{"formula": "CaGeSe2", "sg": "Pm", "xc": "r2SCAN+rVV10", "hull distance [meV atom⁻¹]": 37, "atomisation energy per atom [eV/atom]": 4.17, "density ρ [g/cm^3]": 4.49}
{"formula": "Rb2CuPS4", "sg": "Fddd", "xc": "r2SCAN+rVV10", "hull distance [meV atom⁻¹]": 68, "atomisation energy per atom [eV/atom]": 3.57, "density ρ [g/cm^3]": 3.11}
{"formula": "Rb3AmF8", "sg": "I4/mmm, no. 139", "xc": "r2SCAN", "hull distance [meV atom⁻¹]": 0.0, "atomisation energy per atom [eV/atom]": 4.08, "density ρ [g/cm^3]": 4.73, "energy of formation including the spin-orbit interaction [eV/atom]": -3.170}
{"formula": "RbLiPu2Se4", "sg": "Cmcm", "xc": "r2SCAN+rVV10", "hull distance [meV atom⁻¹]": 0.0, "atomisation energy per atom [eV/atom]": 4.36, "density ρ [g/cm^3]": 6.64, "energy of formation including the spin-orbit interaction [eV/atom]": -1.756}
{"formula": "tetrasodium silicate (Na4SiO4)", "sg": "P-1, no. 2", "xc": "r2SCAN", "hull distance [meV atom⁻¹]": 0.0, "atomisation energy per atom [eV/atom]": 4.54, "density ρ [g/cm^3]": 2.69, "lab value": "density 2.5 g/cm³"}
{"formula": "Fr2LiInSb2", "sg": "Ibam, no. 72", "xc": "r2SCAN+rVV10", "hull distance [meV atom⁻¹]": 0.0, "density ρ [g/cm^3]": 6.02, "energy of formation including the spin-orbit interaction [eV/atom]": -0.630}
{"formula": "Cs3AgSe2", "sg": "R-3c, no. 167", "xc": "r2SCAN+rVV10", "hull distance [meV atom⁻¹]": 0.0, "atomisation energy per atom [eV/atom]": 2.89, "density ρ [g/cm^3]": 4.22}
{"formula": "Tl2ReOCl5", "sg": "I4mm, no. 107", "xc": "r2SCAN+rVV10", "hull distance [meV atom⁻¹]": 68, "atomisation energy per atom [eV/atom]": 3.64, "density ρ [g/cm^3]": 5.91, "energy of formation including the spin-orbit interaction [eV/atom]": -1.136}